Simulation summary

[r²SCAN] Ti3NbHg2C2 (titanium niobium mercury carbide) in P3m1, No. 156: magnetic moment = 0.00 μB per formula unit
[HSE12s] UPO4Cl in Cmcm: magnetic moment = 2.00 μB per formula unit
[r²SCAN] InGaSe5 (indium gallium selenide) in Cc, No. 9: magnetic moment = 0.00 μB per formula unit
[r²SCAN] intermetallic Co3RhIr4 in Pmma, No. 51: magnetic moment = 0.00 μB per formula unit